Compound  Symmetry  Case  Theory  Result
Zr2Se  P6_3/mmc, hexagonal  -  r2SCAN meta-GGA  shear modulus 56 GPa; elastic modulus (E) 144 GPa
Fe5Co2  R-3m, rhombohedral  (21-37) face  r2SCAN meta-GGA  surface energy 2.9 J/m²